| Formula | Symmetry | Functional | Electron density of states mass [m_e] | Effective density of conduction states at 300 K [per cm³] | Distance to the next conduction band of its spin [eV] | Hole mass [m_e] | Hole density of states mass [m_e] | Effective density of valence states at 300 K [per cm³] |
|---|---|---|---|---|---|---|---|---|
| MoMnSe4 | P-6m2 | r2SCAN+rVV10 | 3.5 | 1.6e+20 | 0.00 | 1.2 | 2.2 | 8.4e+19 |